[DFT-PBE] Au7Pd (space group Fm-3m, #225): volume of the conventional unit cell = 562.8 Å³, number of formula units Z = 4, volume per atom = 17.59 Å³
[DFT-PBE] Bi2ClLuO4 (space group P4/mmm, #123): unit cell volume (Z = 1) = 138.0 Å³
[DFT-r2SCAN] C3ReW2 (space group P-62m, #189): volume of the conventional unit cell = 61.50 Å³, number of formula units Z = 1
[DFT-r2SCAN] HfSe (space group P-6m2, #187): unit cell volume (2 atoms) = 38.56 Å³, volume per atom = 19.28 Å³
[DFT-PBEsol] titanium dioxide(B) (space group C2/m, #12): unit cell volume = 284.3 Å³, number of atoms in the cell = 24
[DFT-r2SCAN] AuBa2Sr2 (space group P4/mmm, #123): volume of the unit cell = 256.8 Å³, number of atoms in the cell = 5
[DFT-PBEsol] Pd6ScTa (space group P4/mmm, #123): unit cell volume (8 atoms) = 120.9 Å³
[r2SCAN+U] Ba2FeO4 (space group I4/mmm, #139): unit cell volume = 210.7 Å³, number of formula units Z = 2
[DFT-r2SCAN] Hg3Sr4Tl (space group I4/mmm, #139): cell volume (16 atoms) = 508.0 Å³
[RPBE] thallium(I) telluride (space group C2/c, #15) (remark: it relaxed far from the starting structure): cell volume (132 atoms) = 5486 Å³
[r2SCAN+rVV10] ZrWTe4 (space group P-1): unit cell volume = 2106 Å³, number of formula units Z = 12
[DFT-PBE] CaMg2Fe2Ga (space group P21/m): cell volume V (Z = 2) = 231.7 Å³